DFT results

YNi$_3$Si$_2$ (space group C2/m, no. 12) was studied in r²SCAN, where its width of the photon-energy range with indefinite permittivity equals 0.00 eV, its CIELAB chroma equals 8, its lightness L* equals 77, its CIE a* equals 1, its b* equals 8 and its minimum plasma energy over polarizations equals 2.45 eV.

Within r²SCAN, Ti$_5$In$_2$Sn (space group I4/mmm, no. 139) is found to have a width of the photon-energy range with indefinite permittivity of 0.00 eV, a CIELAB chroma of 4, a lightness L* of 77, a CIE a* of 1, a b* of 4 and a minimum plasma energy over polarizations of 1.47 eV.

Zr$_3$S (space group Cmcm, no. 63) was studied in r²SCAN, where its width of the photon-energy range with indefinite permittivity equals 0.00 eV, its CIELAB chroma equals 3, its lightness L* equals 79, its CIE a* equals 2, its b* equals 2 and its minimum plasma energy over polarizations equals 2.41 eV.